Computed values

At the r²SCAN level, orthorhombic Ba3Ga3Si in Imm2 shows a conventional cell volume of 444.4 Å³ and a number of formula units Z of 2.

According to r²SCAN, orthorhombic Y3Cu4Ge4 in Immm has a unit cell volume of 398.4 Å³ and a number of atoms in the cell of 22.

At the OFR2 level, orthorhombic InAu2Sb in Pmmm shows a unit cell volume of 89.87 Å³, a number of atoms in the cell of 4 and a volume per atom of 22.47 Å³.

At the BEEF-vdW level, C15 GdIr2 shows a unit cell volume (24 atoms) of 446.4 Å³ and a volume per atom of 18.60 Å³.

According to r²SCAN, tetragonal TlGaTe2 in I4/mcm has a cell volume (Z = 4) of 507.9 Å³ and a volume per atom of 31.74 Å³.

At the PBE+U level, orthorhombic Gd2Ru7Tl2In14 in Cmmm shows a cell volume V (Z = 2) of 1108 Å³ and a volume per atom of 22.16 Å³.

According to r²SCAN, CsIrS2 in P63/mmc has a unit-cell volume (8 atoms) of 178.8 Å³.

At the PET-OMat-S (machine-learned potential) level, rhombohedral MgO2 in R-3m shows a unit cell volume (hexagonal axes) of 93.06 Å³ and a number of formula units Z of 3.

At the GGA-PBEsol level, monoclinic SrPdIn3Ga in Cm shows a cell volume V (24 atoms) of 546.6 Å³.

According to PBE+U, monoclinic NaNiV2O7 in P2/c has a cell volume (Z = 2) of 264.0 Å³.

At the GGA-PBEsol level, monoclinic Rb2ThAu2Se4 in C2/m shows a conventional cell volume (Z = 2) of 499.3 Å³.

According to SevenNet-l3i5 (machine-learned potential), beta-BeO has a conventional cell volume (Z = 4) of 58.36 Å³ and a volume per atom of 7.295 Å³.